| crystal | symmetry | functional | result |
|---|---|---|---|
| defect chalcopyrite mercury gallium sulfide | - | r²SCAN | unit-cell volume 320.5 Å³; number of atoms in the cell 14 |
| Mg2Cd | C2/c | mBEEF | unit-cell volume (Z = 4) 254.7 Å³ |
| Pd3Sb | P6_3/m | r²SCAN | unit-cell volume (Z = 2) 131.4 Å³ |
| NaBZrO4 | I-4 | HISS | unit-cell volume 191.5 Å³; number of atoms in the cell 14 |